DFT results

r2SCAN predicts that pyrite-type iridium ditelluride has an interband ε2 (3 eV) of 18 and an interband ε2 (5 eV) of 6.9.